Simulation summary

- orthorhombic LiZrNO in Pmmn, No. 59: hybrid DFT (HSE06) volume of the unit cell (Z = 2) 86.88 Å³
- rhombohedral Ga<sub>6</sub>Al<sub>2</sub>As<sub>5</sub>Sb<sub>3</sub> in R3m, No. 160: DFT-PBEsol cell volume V (hexagonal axes, 48 atoms) 1204 Å³, volume per atom 25.08 Å³
- orthorhombic PtSi in P2<sub>1</sub>2<sub>1</sub>2<sub>1</sub>, No. 19: DFT (r2SCAN) volume of the conventional unit cell (8 atoms) 121.1 Å³, volume per atom 15.14 Å³
- orthorhombic Cs<sub>2</sub>NaInSb<sub>2</sub> in Ibam, No. 72: r2SCAN+rVV10 conventional cell volume 925.2 Å³, number of formula units Z 4
- trigonal YAl<sub>2</sub>N<sub>3</sub> in P-3m1, No. 164: DFT-PBEsol unit cell volume (6 atoms) 62.61 Å³, volume per atom 10.44 Å³
- Rh3In5AlTe in Fmm2: DFT-PBEsol volume of the unit cell 1582 Å³, number of formula units Z 8
- monoclinic ordered GaSe<sub>0.125</sub>S<sub>0.875</sub> in Cm, No. 8: PET-OMat-S+D3(BJ) (machine-learned potential) unit cell volume 699.9 Å³, number of atoms in the cell 32, volume per atom 21.87 Å³
- Be2CON2 in Fmm2: r2SCAN+rVV10 unit cell volume 399.4 Å³, number of atoms in the cell 48
- cubic Sr<sub>3</sub>InN in Pm-3m, No. 221: DFT (LDA) cell volume V 136.9 Å³, number of atoms in the cell 5
- rhombohedral NiTi<sub>6</sub>S<sub>14</sub> in R-3, No. 148: HSE06+D3 conventional cell volume (hexagonal axes, 63 atoms) 1224 Å³
- tetragonal Nb<sub>3</sub>Te in P4/nmm, No. 129: DFT (r2SCAN) unit cell volume (Z = 2) 169.7 Å³, volume per atom 21.21 Å³
- tetragonal SiAs in I4mm, No. 107: HISS cell volume (4 atoms) 72.11 Å³